r2SCAN+SOC gives hole-type charge carriers in AgIn₃P₂Se₂ (P4̄m2) (remark: The undoped crystal's own electrons and holes change the coefficient by 10 μV/K or more up to 10¹⁸ per cm³ at 600 K and up to 10¹⁹ at 900 K, and the second set's often at heavier doping and lower temperature too. Those values, of which some even have their sign reversed, hang on the gap, and on giving electrons and holes the same relaxation time. r2SCAN usually makes a gap too narrow. HSE06 gives these bands a gap of 0.92 eV) a thermopower S with 1e+18 carriers/cm³ at 900 K of -156 μV/K, a thermopower S with 1e+19 carriers/cm³ at 900 K of 289 μV/K, a thermopower S with 1e+20 carriers/cm³ at 900 K of 334 μV/K and a thermopower S with 1e+21 carriers/cm³ at 900 K of 153 μV/K.